First-principles data

- UPt4Sn (space group F-43m): r2SCAN (remark: another spin order may be lower) total magnetic moment 2.33 μB/formula unit
- CuGaSe2 (space group P-4m2): HSE06 total magnetic moment 0.00 μB/formula unit
- ScAl7Ti8N16 (space group P-1): r2SCAN total magnetic moment 0.00 μB/formula unit
- Fe4CoNi (space group P2/m): PBEsol+SOC (remark: another spin order may be lower) total magnetic moment 12.81 μB/formula unit
- Eu9MgB20O41S2 (space group P63/m): PBE total magnetic moment 57.00 μB/formula unit
- VRuCoGa (space group P4mm): HSE06 (remark: another spin order may be lower) total magnetic moment 1.17 μB/formula unit
- Fe3Pt2 (space group I4/mmm): PBEsol (remark: doubtful: it relaxed to a cell whose proportions differ from the given one's by over 8%) total magnetic moment 9.01 μB/formula unit
- KLaO2 (space group R-3m): HSE06 total magnetic moment 0.00 μB/formula unit
- Cs2Pd6B3 (space group P-3): r2SCAN total magnetic moment 0.00 μB/formula unit
- Ti2V2Mo5C9 (space group P-6m2): r2SCAN total magnetic moment 0.00 μB/formula unit
- VRuP2 (space group Pmc21): r2SCAN total magnetic moment 0.00 μB/formula unit
- Cu2Mn2SiTe5 (space group C2): r2SCAN total magnetic moment 0.00 μB/formula unit